1. Ag2BaSe4Si [No. 121]: HISS lowest optical phonon at the zone centre (negative if imaginary) 23.90 cm⁻¹
2. Al2AsIn2P3 [No. 156]: DFT (r2SCAN) lowest optical phonon at the zone centre (negative if imaginary) 45.10 cm⁻¹, mean electronic relative permittivity 8.593, long-wavelength refractive index (mean over directions) 2.931
3. Co3Si [No. 194], under uniaxial strain of +1.2% in the [0001] direction: PET-MAD-S 1.6 (machine-learned potential) lowest optical phonon at the zone centre (negative if imaginary) 76.06 cm⁻¹
4. InGa3PAs3 [P3m1]: DFT (r2SCAN) lowest optical phonon at the zone centre (negative if imaginary) 43.82 cm⁻¹